Calculated properties

According to HISS, Y₃Cu₄Ge₄ [#71] has a volume of the unit cell (Z = 2) of 386.3 Å³.

According to MS-PBEl, Ti₂CAs [#166] has a unit-cell volume (hexagonal axes, Z = 3) of 161.4 Å³ and a volume per atom of 13.45 Å³.

At the r²SCAN+D3(BJ) level, TiSn₂VSe₃S₅ [#6] shows a unit cell volume of 264.5 Å³ and a number of atoms in the cell of 12.

According to HSE06, Hg₂ZnTe₃ [#9] has a unit cell volume (24 atoms) of 793.2 Å³ and a volume per atom of 33.05 Å³.

According to SevenNet-l3i5 (machine-learned potential), Rb₅HBr₃F [#8] has a volume of the unit cell of 755.6 Å³ and a number of formula units Z of 2.

According to SevenNet-l3i5 (machine-learned potential), FeSi4As4 [P1] has a volume of the unit cell (Z = 1) of 166.0 Å³.

According to r2SCAN, NbO₂F [#123] has a unit cell volume (4 atoms) of 60.68 Å³.

At the PBEsol level, CsBiS₂ [#160] shows a cell volume V (hexagonal axes, Z = 3) of 355.7 Å³.

According to PET-OMat-S (machine-learned potential), La₄Ga₃FeO₁₂ [#2] has a volume of the conventional unit cell (Z = 1) of 247.0 Å³ and a volume per atom of 12.35 Å³.

According to vdW-DF3-opt2, Fe7C3 [Pnma] has a volume of the unit cell (Z = 4) of 354.8 Å³.

According to r2SCAN, Ac₂CoO₄ [#139] has a unit cell volume (Z = 2) of 222.6 Å³.

According to r2SCAN, Sn₄Pb [#87] has a volume of the unit cell (Z = 2) of 282.2 Å³.

At the MACE-MPA-0 (machine-learned potential) level, WTiCAl [#160] shows a unit cell volume (hexagonal axes) of 164.9 Å³ and a number of atoms in the cell of 12.

At the MS2 level, Ag₂HgGeS₄ [#121] shows a conventional cell volume of 370.2 Å³, a number of atoms in the cell of 16 and a volume per atom of 23.13 Å³.

At the PET-OMat-S+D3(BJ) (machine-learned potential) level, MgI₂ [#166] shows a unit cell volume (hexagonal axes, 18 atoms) of 603.1 Å³ and a volume per atom of 33.50 Å³.

At the r2SCAN level, Sc₆NiGe₂ [#189] shows a conventional cell volume (Z = 1) of 181.0 Å³.